Compound & Space group & Functional & Magnetic moment per atom [μ_B/atom] \\
\hline
MgFe6As4 & P-6m2 & r2SCAN & 0.01 \\